DFT results

[HSE] SrLa2O4 (Pnma): electronic permittivity = 3.93, refractive index = 1.98, birefringence = 0.038, reflectance below the gap = 0.109, electronic polarisability = 13.8 Å³ per formula unit
[r2SCAN+rVV10] C32H26CrN6S8 (P-1): other spins edge below the valence band top = 0.70 eV, other spins edge above the conduction band bottom = 0.97 eV
[r²SCAN] Sr2Ta5O9 (P4/mmm): wavelength (dip in reflectance) = 550 nm, reflectance (dip in reflectance) = 25 %
[r2SCAN+SOC] C2 Nb4 Si1 Sn1 (P-6m2), neutral Si on the Sn site (Si_Sn), 32-site supercell, all Δμ = 0 relative to the elemental phases: formation energy = 0.0 eV
[r2SCAN with spin–orbit coupling] tetradymite-type Sb2Te2Se (R-3m), holes (remark: The undoped crystal's own electrons and holes change the coefficient by 10 μV/K or more up to 10¹⁸ per cm³ at 300 K, up to 10¹⁹ at 600 K and up to 10²⁰ at 900 K, and the second set's often at heavier doping and lower temperature too. Those values hang on the gap, and on giving electrons and holes the same relaxation time. r2SCAN usually makes a gap too narrow. HSE06 gives these bands a gap of 0.03 eV): Seebeck coefficient at 600 K (doping 1e+19 per cm³) = 261 μV/K, Seebeck coefficient at 600 K (doping 1e+20 per cm³) = 200 μV/K, Seebeck coefficient at 600 K (doping 1e+21 per cm³) = 75 μV/K
[r²SCAN] Hf5Fe4Ag (P4/mmm): states at the Fermi level per eV per atom of its element (Hf 5d) = 0.40, states at the Fermi level per eV per atom of its element (Fe 3d) = 0.37, states at the Fermi level per eV per atom of its element (Ag 4d) = 0.058
[r²SCAN] KZn13 (Fm-3c): plasma frequency = 3.62 eV, rms Fermi velocity = 8.18 ×10⁵ m/s, resistivity times mean free path = 31.3 ×10⁻¹⁶ Ω m²
[r2SCAN+rVV10] CaSn2F6 (P-1): hole mass (at 12° from b) = 1.2 m_e, hole mass (at 9° from a) = 2.9 m_e, hole mass (at 2° from the normal to the ab plane) = 8.9 m_e
[r2SCAN+rVV10] PbCPH6Br3 (Pm): band centre from the valence band top (filled shells, H 1s) = -6.47 eV, electrons per atom (filled shells, Br 4p) = 5.5, band centre from the valence band top (filled shells, Br 4p) = -2.00 eV
[r²SCAN] FeCo5 (Cmmm) (remark: metallic, and in good metals electrons carry most of the heat): bulk over shear modulus = 2.61, longitudinal sound speed = 5.91 km/s, transverse sound speed = 2.98 km/s, mean sound speed = 3.34 km/s, Debye temperature = 447 K, minimum lattice thermal conductivity = 1.3 W/(m K)
[DFT-LDA] Al3 N1 Zr5 (P63/mcm), (21-32) face: surface energy = 2.1 J/m²
[r²SCAN] Mo3 Ta1 (Cmmm): resistivity times mean free path along worst axis = 8.61 ×10⁻¹⁶ Ω m²
[GGA-PBE] La5Ni2Ag2In2 (Pbam): largest spin moment on one atom = 0.000 μB
[r²SCAN] B2 Ho2 Na2 O10 Te1 (P21/c): elastic constant (C44) = 49.1 GPa, elastic constant (C55) = 44.4 GPa, elastic constant (C66) = 49.3 GPa, elastic constant (C15) = -3.4 GPa, elastic constant (C25) = 9.0 GPa, elastic constant (C35) = -35.8 GPa
[r²SCAN] fcc samarium: bulk modulus = 36 GPa; vs expt.: Sm (α, R-3m): bulk modulus = 37.8 GPa (298 K)
[r2SCAN+rVV10 with HSE06 band edges] ZrO2 (210) (polar orthorhombic hafnia structure)–Ag (001) interface: electron barrier = 2.00 eV
[r2SCAN+rVV10] CdCN3H6I3 (Cc): volume = 19 Å³ per atom
[DFT-LDA] Cd2 Mg1 Se1 Te2 (P3m1): volume = 31 Å³ per atom
[r2SCAN+rVV10] Cd1 P2 Rb2 S6 (P21/c): formation energy = -0.9 eV per atom
[r²SCAN] Ba2 Hf1 S6 Ti1 (Fm-3m): energy above hull = 45 meV/atom, cohesive energy = 5.28 eV/atom, density = 4.88 g/cm³, formation energy with spin-orbit coupling = -2.000 eV/atom
[r²SCAN] Cu1 O6 Se2 Sr1 (C2/c): energy above hull = 0.0 meV/atom, cohesive energy = 4.22 eV/atom, density = 4.39 g/cm³
[r²SCAN] LiZnPO4 (Pna21), (011) surface (remark: may be polar): surface energy = 0.8 J/m²
[HSE] cinnabar-type mercury selenide, Hg monovacancy (V_Hg): transition level above valence band (+2/0) = 0.67 eV, transition level below conduction band (+2/0) = 0.76 eV, transition level above valence band (0/-2) = 0.69 eV, transition level below conduction band (0/-2) = 0.73 eV
[r2SCAN+rVV10] Cl1 I1 Zn1 (Cmmm): computed least direct gap = 3.60 eV, computed band gap with spin-orbit coupling = 3.41 eV
[r2SCAN+rVV10 with HSE06 band edges] Al4 As1 Sb3 (P-43m), Sb self-interstitial (Sb_i), in the growth environment that most promotes this defect (remark: further charges may be stable): formation energy with Fermi level at valence band top (charge +3) = 1.66 eV, formation energy with Fermi level at valence band top (charge +2) = 2.28 eV, formation energy with Fermi level at valence band top (charge 0) = 3.52 eV
[r²SCAN] NH4BPO4F (P213): gap slope with pressure = 105 meV/GPa, computed gap slope with log volume = -5.53 eV, computed least direct gap slope with log volume = -5.52 eV, hydrostatic bulk modulus = 52.5 GPa
[r²SCAN] YIrSi2 (Cmcm): reflectance (450 nm) = 42 %, reflectance (550 nm) = 54 %, reflectance (633 nm) = 55 %, reflectance (650 nm) = 55 %
[r2SCAN+rVV10] TaN-terminated TaN (11−21) (ε-TaN structure)–Y (0001) interface (remark: this method failed its lab check): work of separation = 3.33 J/m², work of adhesion (at most twice the metal's surface energy) = 2.42 J/m², contact angle = 0 degrees
[r2SCAN with spin–orbit coupling] rock-salt potassium bromide, free holes: Seebeck coefficient at 600 K (doping 1e+18 per cm³) = 752 μV/K, Seebeck coefficient at 600 K (doping 1e+19 per cm³) = 553 μV/K, Seebeck coefficient at 600 K (doping 1e+20 per cm³) = 357 μV/K, Seebeck coefficient at 600 K (doping 1e+21 per cm³) = 174 μV/K
[r2SCAN+rVV10 with HSE06 band edges] InSb (110) on YPtSb (110), fit 2: valence offset (film less substrate) = -0.582 eV, conduction offset (film less substrate) = -1.14 eV
[HSE] Ag1 Zn1 Zr1 (P-6m2): formation energy = -0.1 eV per atom
[r2SCAN with HSE06 band edges] stannite Cu2HgSnS4, Mg-for-Cu substitution (Mg_Cu) (remark: further charges may be stable): transition level above valence band (+1/0) = 0.69 eV, transition level below conduction band (+1/0) = 0.00 eV